BeO (P63/m), at 600 K | DFT-r2SCAN | κ<sub>L</sub> along a in a single 100 nm grain: 12 W/(m K) | grain-interior phonon thermal conductivity parallel to b at 100 nm grain size: 12 W/(m K) | phonon thermal conductivity in the c direction inside one 100 nm grain: 35 W/(m K)
Li<sub>2</sub>WO<sub>3</sub>(TeO<sub>3</sub>) (P2<sub>1</sub>/c, #14), for T = 300 K | DFT-r2SCAN | κ<sub>L</sub> along a in a single 100 nm grain: 2.2 W/(m K) | grain-interior phonon thermal conductivity parallel to b at 100 nm grain size: 1.4 W/(m K) | phonon thermal conductivity in the c direction inside one 100 nm grain: 1.7 W/(m K)
MgMn(CO<sub>3</sub>)<sub>2</sub> (R-3, #148), for T = 600 K | r²SCAN+U | κ<sub>L</sub> along a in a single 100 nm grain: 4.0 W/(m K) | grain-interior phonon thermal conductivity parallel to b at 100 nm grain size: 4.0 W/(m K) | phonon thermal conductivity in the c direction inside one 100 nm grain: 3.0 W/(m K)
HgZn<sub>2</sub>Te<sub>3</sub> (Cc, #9), for T = 300 K | r²SCAN+rVV10 | κ<sub>L</sub> along a in a single 100 nm grain: 0.99 W/(m K) | grain-interior phonon thermal conductivity parallel to b at 100 nm grain size: 0.83 W/(m K) | phonon thermal conductivity in the c direction inside one 100 nm grain: 1.1 W/(m K)
NaMgAs (P4/nmm), at 300 K | DFT-r2SCAN | κ<sub>L</sub> along a in a single 100 nm grain: 2.3 W/(m K) | grain-interior phonon thermal conductivity parallel to b at 100 nm grain size: 2.3 W/(m K) | phonon thermal conductivity in the c direction inside one 100 nm grain: 1.0 W/(m K)
LaMgO6RuSr (Pc, #7), for T = 600 K | DFT-r2SCAN | κ<sub>L</sub> along a in a single 100 nm grain: 1.7 W/(m K) | grain-interior phonon thermal conductivity parallel to b at 100 nm grain size: 1.6 W/(m K) | phonon thermal conductivity in the c direction inside one 100 nm grain: 1.7 W/(m K)
InRhF6 (R-3), at 300 K | DFT-r2SCAN | κ<sub>L</sub> along a in a single 100 nm grain: 5.1 W/(m K) | grain-interior phonon thermal conductivity parallel to b at 100 nm grain size: 5.1 W/(m K) | phonon thermal conductivity in the c direction inside one 100 nm grain: 7.4 W/(m K)
GaGeMoO6 (P42nm), at 600 K | r²SCAN+U | κ<sub>L</sub> along a in a single 100 nm grain: 6.0 W/(m K) | grain-interior phonon thermal conductivity parallel to b at 100 nm grain size: 6.0 W/(m K) | phonon thermal conductivity in the c direction inside one 100 nm grain: 6.5 W/(m K)
ordered In<sub>0.25</sub>Ga<sub>0.75</sub>Se (P6<sub>3</sub>mc, #186), for T = 600 K | r²SCAN+rVV10 | κ<sub>L</sub> along a in a single 100 nm grain: 5.1 W/(m K) | grain-interior phonon thermal conductivity parallel to b at 100 nm grain size: 5.1 W/(m K) | phonon thermal conductivity in the c direction inside one 100 nm grain: 0.23 W/(m K)
KGdGeS4 (P21), at 300 K | r²SCAN+rVV10 | κ<sub>L</sub> along a in a single 100 nm grain: 1.1 W/(m K) | grain-interior phonon thermal conductivity parallel to b at 100 nm grain size: 1.0 W/(m K) | phonon thermal conductivity in the c direction inside one 100 nm grain: 0.51 W/(m K)
Na2Te2O7 (Imma), at 300 K | DFT-r2SCAN | κ<sub>L</sub> along a in a single 100 nm grain: 2.3 W/(m K) | grain-interior phonon thermal conductivity parallel to b at 100 nm grain size: 2.7 W/(m K) | phonon thermal conductivity in the c direction inside one 100 nm grain: 2.1 W/(m K)
BaMgSe2 (Pnma), at 300 K | r²SCAN+rVV10 | κ<sub>L</sub> along a in a single 100 nm grain: 1.0 W/(m K) | grain-interior phonon thermal conductivity parallel to b at 100 nm grain size: 1.4 W/(m K) | phonon thermal conductivity in the c direction inside one 100 nm grain: 0.78 W/(m K)
Ca2SnO2S2 (C2/m), at 600 K | DFT-r2SCAN | κ<sub>L</sub> along a in a single 100 nm grain: 1.6 W/(m K) | grain-interior phonon thermal conductivity parallel to b at 100 nm grain size: 2.2 W/(m K) | phonon thermal conductivity in the c direction inside one 100 nm grain: 1.4 W/(m K)
calcium pyroniobate (Ca<sub>2</sub>Nb<sub>2</sub>O<sub>7</sub>) (P2<sub>1</sub>, #4), for T = 600 K | DFT-r2SCAN | κ<sub>L</sub> along a in a single 100 nm grain: 2.1 W/(m K) | grain-interior phonon thermal conductivity parallel to b at 100 nm grain size: 1.6 W/(m K) | phonon thermal conductivity in the c direction inside one 100 nm grain: 1.2 W/(m K)
MgFeScO4 (Imma), at 600 K | r²SCAN+U | κ<sub>L</sub> along a in a single 100 nm grain: 6.5 W/(m K) | grain-interior phonon thermal conductivity parallel to b at 100 nm grain size: 7.9 W/(m K) | phonon thermal conductivity in the c direction inside one 100 nm grain: 6.5 W/(m K)
Ca<sub>6</sub>Se<sub>5</sub> (C2/m, #12), for T = 300 K | r²SCAN+rVV10 | κ<sub>L</sub> along a in a single 100 nm grain: 4.4 W/(m K) | grain-interior phonon thermal conductivity parallel to b at 100 nm grain size: 4.0 W/(m K) | phonon thermal conductivity in the c direction inside one 100 nm grain: 4.4 W/(m K)
Ba3GeS5 (I4/mcm), at 300 K | r²SCAN+rVV10 | κ<sub>L</sub> along a in a single 100 nm grain: 0.66 W/(m K) | grain-interior phonon thermal conductivity parallel to b at 100 nm grain size: 0.66 W/(m K) | phonon thermal conductivity in the c direction inside one 100 nm grain: 0.75 W/(m K)
FeAl<sub>2</sub>Se<sub>3</sub>S (P1, #1), for T = 600 K | DFT-r2SCAN | κ<sub>L</sub> along a in a single 100 nm grain: 1.9 W/(m K) | grain-interior phonon thermal conductivity parallel to b at 100 nm grain size: 2.0 W/(m K) | phonon thermal conductivity in the c direction inside one 100 nm grain: 2.3 W/(m K)
Cs<sub>3</sub>Al<sub>2</sub>F<sub>9</sub> (P6<sub>3</sub>/mmc, #194), for T = 300 K | DFT-r2SCAN | κ<sub>L</sub> along a in a single 100 nm grain: 0.72 W/(m K) | grain-interior phonon thermal conductivity parallel to b at 100 nm grain size: 0.72 W/(m K) | phonon thermal conductivity in the c direction inside one 100 nm grain: 0.91 W/(m K)
americium arsenate (AmAsO<sub>4</sub>) (I4<sub>1</sub>/a, #88), for T = 300 K | DFT-r2SCAN | κ<sub>L</sub> along a in a single 100 nm grain: 4.4 W/(m K) | grain-interior phonon thermal conductivity parallel to b at 100 nm grain size: 4.4 W/(m K) | phonon thermal conductivity in the c direction inside one 100 nm grain: 3.4 W/(m K)
ZnPtO<sub>3</sub> (R-3, #148), for T = 600 K | DFT-r2SCAN | κ<sub>L</sub> along a in a single 100 nm grain: 4.8 W/(m K) | grain-interior phonon thermal conductivity parallel to b at 100 nm grain size: 4.8 W/(m K) | phonon thermal conductivity in the c direction inside one 100 nm grain: 2.7 W/(m K)
Pr<sub>4</sub>O<sub>4</sub>Se<sub>3</sub> (Amm2, #38), for T = 300 K | DFT-r2SCAN | κ<sub>L</sub> along a in a single 100 nm grain: 3.8 W/(m K) | grain-interior phonon thermal conductivity parallel to b at 100 nm grain size: 5.2 W/(m K) | phonon thermal conductivity in the c direction inside one 100 nm grain: 1.7 W/(m K)
NiO4P (Pnma), for T = 300 K | r²SCAN+U | κ<sub>L</sub> along a in a single 100 nm grain: 4.3 W/(m K) | grain-interior phonon thermal conductivity parallel to b at 100 nm grain size: 5.3 W/(m K) | phonon thermal conductivity in the c direction inside one 100 nm grain: 5.0 W/(m K)
BaHo<sub>2</sub>CuO<sub>5</sub> (Pnma, #62), for T = 600 K | DFT-r2SCAN | κ<sub>L</sub> along a in a single 100 nm grain: 2.0 W/(m K) | grain-interior phonon thermal conductivity parallel to b at 100 nm grain size: 2.3 W/(m K) | phonon thermal conductivity in the c direction inside one 100 nm grain: 1.7 W/(m K)
BiCu3S4 (Pmn21), at 300 K | DFT-r2SCAN (remark: metallic, and in good metals electrons carry most of the heat; the lattice part leaves out scattering by electrons, so may be too high) | κ<sub>L</sub> along a in a single 100 nm grain: 1.1 W/(m K) | grain-interior phonon thermal conductivity parallel to b at 100 nm grain size: 0.74 W/(m K) | phonon thermal conductivity in the c direction inside one 100 nm grain: 1.1 W/(m K)
BaCrF<sub>5</sub> (P2<sub>1</sub>2<sub>1</sub>2<sub>1</sub>, #19), for T = 300 K | r²SCAN+U | κ<sub>L</sub> along a in a single 100 nm grain: 1.2 W/(m K) | grain-interior phonon thermal conductivity parallel to b at 100 nm grain size: 1.1 W/(m K) | phonon thermal conductivity in the c direction inside one 100 nm grain: 1.2 W/(m K)
ZrNI (R-3m), at 300 K | r²SCAN+rVV10 | κ<sub>L</sub> along a in a single 100 nm grain: 9.4 W/(m K) | grain-interior phonon thermal conductivity parallel to b at 100 nm grain size: 9.4 W/(m K) | phonon thermal conductivity in the c direction inside one 100 nm grain: 0.50 W/(m K)
γ-Fe<sub>2</sub>WO<sub>6</sub>, for T = 300 K | r²SCAN+U | κ<sub>L</sub> along a in a single 100 nm grain: 3.6 W/(m K) | grain-interior phonon thermal conductivity parallel to b at 100 nm grain size: 2.2 W/(m K) | phonon thermal conductivity in the c direction inside one 100 nm grain: 4.5 W/(m K)
Ba<sub>8</sub>Zr<sub>3</sub>Sb<sub>4</sub>O<sub>24</sub> (I4/mmm, #139), for T = 300 K | DFT-r2SCAN | κ<sub>L</sub> along a in a single 100 nm grain: 3.0 W/(m K) | grain-interior phonon thermal conductivity parallel to b at 100 nm grain size: 3.0 W/(m K) | phonon thermal conductivity in the c direction inside one 100 nm grain: 2.3 W/(m K)
Zn3WN4 (I-42m), at 300 K | DFT-r2SCAN | κ<sub>L</sub> along a in a single 100 nm grain: 17 W/(m K) | grain-interior phonon thermal conductivity parallel to b at 100 nm grain size: 17 W/(m K) | phonon thermal conductivity in the c direction inside one 100 nm grain: 15 W/(m K)
PrSF (P4/nmm), at 600 K | DFT-r2SCAN | κ<sub>L</sub> along a in a single 100 nm grain: 2.3 W/(m K) | grain-interior phonon thermal conductivity parallel to b at 100 nm grain size: 2.3 W/(m K) | phonon thermal conductivity in the c direction inside one 100 nm grain: 2.0 W/(m K)
VO2 (Pnma), at 300 K | r²SCAN+U | κ<sub>L</sub> along a in a single 100 nm grain: 6.3 W/(m K) | grain-interior phonon thermal conductivity parallel to b at 100 nm grain size: 7.5 W/(m K) | phonon thermal conductivity in the c direction inside one 100 nm grain: 5.8 W/(m K)